## MgCdZn2TeSe3 (Pm)
GGA-PBEsol results
calculated energy gap: 0.29 eV

## rhombohedral Cu3Cr8SnS16 (R3m)
r²SCAN results
remark: without LO-TO splitting
top zone-centre optical mode: 391 1/cm

## orthorhombic Zn2GaO2N (Cmc21), missing Ga atom (VGa)
r2SCAN with HSE06 band edges results
(+1/-1) charge transition level above the VBM: 1.89 eV
(+1/-1) charge transition level below the CBM: 0.74 eV

## monoclinic La6IrP2Se3 (C2/m)
r2SCAN+rVV10 results
principal component of the electric field gradient at the phosphorus site: 0.78 ×10²¹ V/m²
η_Q(P): 0.82

## Nd4Si2O7Se3 (I41/amd)
r²SCAN results
m_h* (ab plane): 1.3 m_e
effective hole mass along the crystallographic c axis: 0.91 m_e

## LaPtAuGa2 (P4/nmm)
GGA-PBEsol results
cell length a: 4.380 Å
cell parameter along the c axis: 10.27 Å
calculated density: 11.30 g/cm³
mean NN distance: 2.667 Å

## cubic ordered K0.5Na0.5TaO3 (Fm-3m), ε_biax = -1.5% in the (001) plane
mBJ results
calculated minimum direct band gap: 3.714 eV

## hexagonal CaPd3Al2 (P6/mmm)
r²SCAN results
plasma energy ħω_p: 5.23 eV
root-mean-square Fermi velocity: 9.21 ×10⁵ m/s
figure of merit ρ_0λ: 18.2 ×10⁻¹⁶ Ω m²
plasma frequency along the direction where it is lowest: 2.56 eV
ω_p,max: 8.30 eV
product of bulk resistivity and mean free path (ρ_0λ) along the optimal axis: 7.88 ×10⁻¹⁶ Ω m²

## FeGa3 (P42/mnm)
r²SCAN results
calculated density: 7.08 g/cm³
cohesive energy of the solid: 3.40 eV atom⁻¹

## monoclinic La2Au7Al3 (P2/m)
r²SCAN results
compression modulus: 113 GPa

## orthorhombic FeNi4Al6 (Immm)
r²SCAN results
E_f: -0.54 eV atom⁻¹

## trigonal Cs2HfF6 (P-3m1)
r²SCAN results
splitting of the top two valence bands: 0.00 eV

## monoclinic Sr2CdRuO6 (C2/m)
r²SCAN results
minimum ruthenium–oxygen bond distance d_min: 1.91 Å
minimum cadmium–oxygen bond distance d_min: 2.24 Å
minimum strontium–oxygen bond distance d_min: 2.49 Å

## tetragonal ordered MgIn0.2Ga0.8 (P4/mmm)
r²SCAN results
volume-specific absorption cross-section σ_abs/V of a small sphere in H₂O (400–700 nm): 11 μm²/μm³
volume-specific absorption cross-section σ_abs/V of a small sphere in H₂O (700–1350 nm): 0.42 μm²/μm³

## orthorhombic Cd2LaPt (Cmcm)
PET-MAD-S 1.6 (machine-learned potential) results
wavenumber of the lowest-lying optical phonon at the Brillouin zone centre (negative if imaginary): 55.71 1/cm

## monoclinic Ba5Au2O2 (C2/m)
r2SCAN+rVV10 results
principal component of the electric field gradient at the oxygen site: -0.76 ×10²¹ V/m²
η_Q(O): 0.12
modulus of the oxygen nuclear quadrupole coupling e²Qq/h: 0.469 MHz
highest NQR transition frequency for O: 0.140 MHz

## CaCo2Ga2 (I4/mmm), on the lattice of CaCo2Si2
HSE results
calculated energy gap: 0.00 eV

## monoclinic ordered Mg0.125Cd0.5Zn0.375S (Pm), neutral missing Cd atom (VCd) (site 4 of 4), 32 atoms per supercell, pure elements as reference
SevenNet-0 (machine-learned potential) results
energy of formation: 3.37 eV

## monoclinic MnInIBr2 (P21/m)
r2SCAN+U+rVV10 shifted to the HSE06 gap results
static index of refraction (electronic only): 2.19
ε_inf: 4.81
refractive index at a wavelength of 589 nm: 2.37
long-wavelength birefringence: 0.066
birefringence Δn at 589 nm: 0.171
direct absorption onset at α = 1 μm⁻¹: 2.90 eV

## rhombohedral ordered Cd0.5Zn0.5Te (R3m)
HSE06+SOC results
ratio of a-axis electrical conductivity to relaxation time at 900 K without doping: 0.00069 ×10¹⁸ per Ω m s
undoped conductivity σ along lattice vector c divided by scattering time τ at 900 K: 0.00051 ×10¹⁸ per Ω m s

## rhombohedral Pd2Sn4Sb (R-3m)
r²SCAN results
volume-specific absorption cross-section σ_abs/V of a small sphere in H₂O (400–700 nm): 14 μm²/μm³
volume-specific absorption cross-section σ_abs/V of a small sphere in H₂O (700–1350 nm): 3.0 μm²/μm³

## orthorhombic ZnSnSbP (I212121), temp. 600 K
r2SCAN+rVV10 results
lattice thermal conductivity along the a axis: 5.7 W/m·K
lattice thermal conductivity κ_l in the b direction: 6.4 W/m·K
κ_ph ∥ c: 4.8 W/m·K

## tetragonal Zn2OS (I-42d), (110) slab, 5.2 Å thick film
r²SCAN results
surface formation energy: 0.71 J/m²

## triclinic BaWN3 (P1)
r²SCAN results
m_e*: 1.20 m_e

## orthorhombic Rb2NiS2 (Immm)
MN12-SX results
calculated largest energy gap near the Fermi level: 2.852 eV
calculated energy gap between occupied and unoccupied states: 2.852 eV

## rhombohedral Ag2MgMnCl6 (R3)
HSE results
maximum magnitude of the atomic-sphere moment μ(Mn): 4.51 μB

## monoclinic Ca2Si3O8 (C2/m)
BSE on r2SCAN results
X-ray linear dichroism (XLD) at the oxygen K edge: 1.61 Mb
Bethe-Salpeter exciton binding energy E_b of the first O 1s absorption peak: -1.9 eV

## rhombohedral MoTeSe (R3m)
r2SCAN+rVV10 results
frequency of the highest phonon mode: 325 1/cm
maximum ω_LO(Γ): 325 1/cm
⟨ω_ph⟩: 179 1/cm
Debye temperature θ_D from the average phonon frequency: 344 K
width of the largest phonon bandgap: 45 1/cm
zero-point vibrational energy (ZPVE): 33.4 meV atom⁻¹

## monoclinic LaBiO2Se (P21/m), uniaxial strain ∥ [001]: -1.5%
r²SCAN results
remark: without LO-TO splitting
top zone-centre optical mode: 436 1/cm

## monoclinic Cs2RbUSe4 (P2/m)
r2SCAN+rVV10 results
E(VB) − E(VB−1) in the spin channel of the valence-band maximum: 0.18 eV

## orthorhombic Cu2SiTe2Se (Cmc21)
r2SCAN+SOC results
remark: The undoped crystal's own electrons and holes change the coefficient by 10 μV/K or more up to 10¹⁹ per cm³ at 600 K and up to 10²⁰ at 900 K, and the second set's often at heavier doping and lower temperature too. Those values, of which some even have their sign reversed, hang on the gap, and on giving electrons and holes the same relaxation time. r2SCAN usually makes a gap too narrow. HSE06 gives these bands a gap of 0.94 eV
intrinsic S at T = 300 K (DOS scattering model): -395 μV K⁻¹
intrinsic S at T = 600 K (DOS scattering model): -219 μV K⁻¹
intrinsic S at T = 900 K (DOS scattering model): -130 μV K⁻¹

## monoclinic Ca3AsP (P21/c), free holes
r2SCAN+SOC results
remark: The undoped crystal's own electrons and holes change the coefficient by 10 μV/K or more up to 10¹⁸ per cm³ at 900 K, and the second set's often at heavier doping and lower temperature too. Those values hang on the gap, and on giving electrons and holes the same relaxation time. r2SCAN usually makes a gap too narrow. HSE06 gives these bands a gap of 1.48 eV
Seebeck coefficient (1e+18 cm⁻³ doping, 600 K): 663 μV K⁻¹
Seebeck coefficient (1e+19 cm⁻³ doping, 600 K): 466 μV K⁻¹
Seebeck coefficient (1e+20 cm⁻³ doping, 600 K): 274 μV K⁻¹
Seebeck coefficient (1e+21 cm⁻³ doping, 600 K): 126 μV K⁻¹